Computed values

Zr3Si3N8 in No. 5
functional: PBEsol
conventional cell volume: 329.6 Å³
number of atoms in the cell: 28
volume per atom: 11.77 Å³

Au8OF6 in R-3
functional: HSE06
cell volume (hexagonal axes, 45 atoms): 764.6 Å³

zinc-blende AlAs in F-43m
functional: PW91
volume of the unit cell: 188.0 Å³
number of atoms in the cell: 8
volume per atom: 23.50 Å³

Ti2InGe in No. 123
functional: TPSS
cell volume V: 67.73 Å³
number of formula units Z: 1

ZnHg5Te6 in No. 1
functional: PBEsol
unit cell volume (12 atoms): 350.9 Å³

AcPuTe2 in No. 166
functional: r2SCAN+rVV10
unit-cell volume (hexagonal axes): 412.1 Å³
number of formula units Z: 3

La2Ge2Se in No. 166
functional: LDA
cell volume V (hexagonal axes): 366.0 Å³
number of formula units Z: 3

Cu2HgSiSTe2Se in No. 8
functional: PBEsol
volume of the conventional unit cell (Z = 2): 380.0 Å³

Ru2CoNiAl4 in No. 99
functional: HSE12
volume of the conventional unit cell: 98.56 Å³
number of atoms in the cell: 8
volume per atom: 12.32 Å³

Ga5PAs4 in Imm2
functional: GFN1-xTB (tight binding)
unit-cell volume: 473.7 Å³
number of formula units Z: 2

Pt2AgB in No. 65
functional: HSE06
cell volume (8 atoms): 117.3 Å³

BeCu2SiSe4 in No. 38
functional: optPBE-vdW
cell volume (Z = 2): 331.1 Å³

rock salt GaN in No. 225
functional: r2SCAN+rVV10
conventional cell volume (8 atoms): 74.60 Å³
volume per atom: 9.325 Å³

Sc3InN4 in R-3m
functional: PBEsol
unit cell volume (hexagonal axes, 24 atoms): 276.9 Å³

Cr3O8 in P-1
functional: r2SCAN
conventional cell volume (Z = 1): 150.7 Å³

YZr2N in No. 65
functional: r2SCAN
volume of the conventional unit cell: 159.2 Å³
number of formula units Z: 2

Y2TaNbN4O2 in No. 5
functional: vdW-DF2
volume of the conventional unit cell: 266.5 Å³
number of formula units Z: 2

L12 PdFe3 in No. 221
functional: PBE
unit cell volume (Z = 1): 51.90 Å³

TaAlB in No. 63
functional: r2SCAN
conventional cell volume (12 atoms): 149.3 Å³

W3Ru2Ni in No. 123
functional: HSE03
cell volume (Z = 1): 84.62 Å³

Ge in No. 194
functional: PET-OMAD-S (machine-learned potential)
cell volume V (4 atoms): 73.50 Å³

Ge2N2O in Cmc21
functional: MACE-MPA-0 (machine-learned potential)
unit cell volume (Z = 4): 283.1 Å³

In2AuBi3 in No. 8
functional: PBEsol
conventional cell volume: 330.9 Å³
number of atoms in the cell: 12

Zr2Ge in No. 129
functional: HSE12s
unit cell volume: 120.4 Å³
number of formula units Z: 2